DFT results

With r2SCAN+rVV10, we obtain for NbVO4 [P-421m] a ρ_calc of 5.27 g cm⁻³, a decomposition energy (negative if stable) of -35 meV atom⁻¹ and an atomisation energy per atom of 6.72 eV atom⁻¹.